Computed values

## La$_2$Ni$_9$Ga (Cmmm)
DFT (r2SCAN) results
energy above hull: 5 meV/atom
cohesive energy: 4.70 eV/atom
states at Fermi level: 0.71 per eV per atom
unenhanced Sommerfeld coefficient: 20.2 mJ/(mol K²)
density: 8.49 g/cm³

## RbCaFe$_2$Cl$_8$ (C2/m)
r2SCAN+U+rVV10 results
energy above hull: 88 meV/atom
states at Fermi level: 0.72 per eV per atom
unenhanced Sommerfeld coefficient: 20.4 mJ/(mol K²)
density: 2.48 g/cm³

## Mg3Cu2 (P4/mbm)
DFT (r2SCAN) results
energy above hull: 54 meV/atom
cohesive energy: 2.63 eV/atom
states at Fermi level: 0.26 per eV per atom
unenhanced Sommerfeld coefficient: 3.10 mJ/(mol K²)
density: 3.93 g/cm³

## Sc$_4$GaGeC$_2$ (P$\bar{6}$m2)
DFT (r2SCAN) results
energy above hull: 53 meV/atom
cohesive energy: 5.45 eV/atom
states at Fermi level: 0.23 per eV per atom
unenhanced Sommerfeld coefficient: 4.32 mJ/(mol K²)
density: 4.24 g/cm³

## MgTi3Pt4 (Pmma)
DFT (r2SCAN) results
energy above hull: 44 meV/atom
cohesive energy: 5.75 eV/atom
states at Fermi level: 0.55 per eV per atom
unenhanced Sommerfeld coefficient: 10.48 mJ/(mol K²)
density: 12.71 g/cm³
formation energy with spin-orbit coupling: -0.930 eV/atom

## V$_6$FeGa (Pm$\bar{3}$)
DFT (r2SCAN) results
energy above hull: 20 meV/atom
cohesive energy: 4.60 eV/atom
states at Fermi level: 0.66 per eV per atom
unenhanced Sommerfeld coefficient: 12.40 mJ/(mol K²)
density: 6.90 g/cm³

## ordered BaMg$_2$Ga$_{1.5}$Al$_{0.5}$ (P$\bar{4}$m2)
DFT (r2SCAN) results
energy above hull: 79 meV/atom
cohesive energy: 2.57 eV/atom
states at Fermi level: 0.56 per eV per atom
unenhanced Sommerfeld coefficient: 6.60 mJ/(mol K²)
density: 3.83 g/cm³

## La$_6$Ni$_2$Ga (Immm)
DFT (r2SCAN) results
energy above hull: 15 meV/atom
cohesive energy: 4.26 eV/atom
states at Fermi level: 0.77 per eV per atom
unenhanced Sommerfeld coefficient: 16.20 mJ/(mol K²)
density: 6.56 g/cm³

## La$_2$RuGa (P2$_1$/m)
DFT (r2SCAN) results
energy above hull: 78 meV/atom
cohesive energy: 4.73 eV/atom
states at Fermi level: 0.78 per eV per atom
unenhanced Sommerfeld coefficient: 7.40 mJ/(mol K²)
density: 7.25 g/cm³

## SrAg$_3$Mn$_4$O$_{12}$ (Im$\bar{3}$)
r2SCAN+U results
energy above hull: 39 meV/atom
states at Fermi level: 0.19 per eV per atom
unenhanced Sommerfeld coefficient: 9.2 mJ/(mol K²)
density: 6.43 g/cm³

## CaY5Ru4 (P4/mmm)
DFT (r2SCAN) results
energy above hull: 28 meV/atom
cohesive energy: 5.05 eV/atom
states at Fermi level: 0.56 per eV per atom
unenhanced Sommerfeld coefficient: 13.1 mJ/(mol K²)
density: 6.43 g/cm³

## Y$_5$GeBi$_4$ (I4/m)
r2SCAN+rVV10 results
energy above hull: 51 meV/atom
cohesive energy: 4.66 eV/atom
states at Fermi level: 0.26 per eV per atom
unenhanced Sommerfeld coefficient: 6.2 mJ/(mol K²)
density: 7.51 g/cm³
formation energy with spin-orbit coupling: -1.063 eV/atom